Computed values

According to DFT (r2SCAN), TbRuGa3 (Pm-3m) has a unit-cell volume (15 atoms) of 260.9 Å³ and a volume per atom of 17.39 Å³.
At the r2SCAN+D3(BJ) level, Hg3Bi2S2Cl8 (C2/m) shows a unit-cell volume of 799.9 Å³ and a number of formula units Z of 2.
At the DFT (PBE) level, tetragonal tantalum oxide TaO2 (#141) shows a unit-cell volume of 144.2 Å³ and a number of formula units Z of 4.
According to Stillinger-Weber (force field), 4H-ZnS (P63mc) has a unit-cell volume (Z = 4) of 157.9 Å³.
According to DFT (r2SCAN), wurtzite CdSe (#186) has a unit-cell volume (Z = 2) of 115.5 Å³ and a volume per atom of 28.86 Å³.
At the DFT (r2SCAN) level, rhombohedral scandium vanadium carbide Sc6V7C12 (#148) shows a unit-cell volume (hexagonal axes, Z = 3) of 798.0 Å³.
At the r2SCAN+D3(BJ) level, trigonal niobium tin platinum sulfide NbSnPtS6 (#156) shows a unit-cell volume (9 atoms) of 184.0 Å³.
At the DFT (PBEsol) level, orthorhombic rubidium gold germanide Rb3AuGe4 (#59) shows a unit-cell volume of 515.6 Å³ and a number of formula units Z of 2.
At the MACE-MPA-0 (machine-learned potential) level, tetragonal hafnium tantalum selenide HfTa3Se8 (#121) shows a unit-cell volume (Z = 2) of 534.2 Å³.
According to DFT (r2SCAN), trigonal iron aluminum titanium nitride FeAl2TiN4 (#156) has a unit-cell volume of 329.6 Å³ and a number of formula units Z of 4.
At the DFT (r2SCAN) level, orthorhombic Ta-Ti compound Ta3Ti (#65) shows a unit-cell volume (Z = 2) of 143.3 Å³.
At the DFT (r2SCAN) level, tetragonal hafnium selenide HfSe (#109) shows a unit-cell volume of 154.8 Å³ and a number of atoms in the cell of 8.
According to r2SCAN+rVV10, Ti2Ni3Bi3 (P4/m) has a unit-cell volume of 1510 Å³ and a number of atoms in the cell of 80.
According to DFT (LDA), cubic Rh-Al compound RhAl3 (#221) has a unit-cell volume (Z = 1) of 55.68 Å³ and a volume per atom of 13.92 Å³.
According to DFT (LDA), tetragonal Y-Sc-Cu compound YScCu2 (#123) has a unit-cell volume of 70.66 Å³ and a number of atoms in the cell of 4.
At the OFR2 level, orthorhombic iron phosphide FeP (#63) shows a unit-cell volume of 87.31 Å³ and a number of formula units Z of 4.
At the DFT (r2SCAN) level, cubic Cu-In compound Cu7In (#225) shows a unit-cell volume of 406.1 Å³ and a number of formula units Z of 4.
At the DFT (r2SCAN) level, orthorhombic calcium gallium oxide CaGa2O4 (#63) shows a unit-cell volume of 289.8 Å³ and a number of atoms in the cell of 28.
According to DFT (r2SCAN), cubic gold vanadium selenide Au3VSe4 (#215) has a unit-cell volume of 217.4 Å³ and a number of formula units Z of 1.
According to PET-OMat-S (machine-learned potential), cubic Laves phase NbCo2 has a unit-cell volume (24 atoms) of 303.5 Å³.
At the hybrid DFT (HSE06) level, monoclinic BaC2O4·H2O (#12) shows a unit-cell volume (40 atoms) of 478.8 Å³ and a volume per atom of 11.97 Å³.
At the DFT (r2SCAN) level, trigonal GeSn10C (#156) shows a unit-cell volume of 372.6 Å³ and a number of formula units Z of 1.
At the r2SCAN+rVV10 level, AgBi2Se3Cl (P21/m) shows a unit-cell volume (14 atoms) of 355.9 Å³.
According to r2SCAN+rVV10, tetragonal potassium aluminum telluride KAlTe2 (#140) has a unit-cell volume of 509.0 Å³ and a number of atoms in the cell of 16.
At the DFT (PBE) level, tetragonal yttrium manganese silicide YMnSi (#129) shows a unit-cell volume (Z = 2) of 110.2 Å³ and a volume per atom of 18.37 Å³.
According to DFT (PBEsol), trigonal gadolinium scandium oxide GdScO3 (#156) has a unit-cell volume of 62.21 Å³, a number of atoms in the cell of 5 and a volume per atom of 12.44 Å³.
According to DFT (PBEsol), ordered Hf0.5Zr0.5O2 (#59) has a unit-cell volume (12 atoms) of 131.9 Å³ and a volume per atom of 10.99 Å³.
According to DFT (PBEsol), tetragonal MgAg2SiS4 (#82) has a unit-cell volume of 336.7 Å³ and a number of atoms in the cell of 16.
According to r2SCAN+rVV10, monoclinic KSbO2 (#15) has a unit-cell volume (Z = 4) of 289.4 Å³ and a volume per atom of 18.09 Å³.
According to DFT (r2SCAN), orthorhombic lithium chromium nitride Li4CrN3 (#73) has a unit-cell volume (Z = 8) of 592.0 Å³ and a volume per atom of 9.250 Å³.
At the DFT (PBEsol) level, tetragonal Hf-V-Ga compound HfVGa (#139) shows a unit-cell volume of 196.0 Å³ and a number of atoms in the cell of 12.
According to DFT (r2SCAN), tetragonal cerium iridium boride CeIr4B4 (#86) has a unit-cell volume (Z = 2) of 233.1 Å³ and a volume per atom of 12.95 Å³.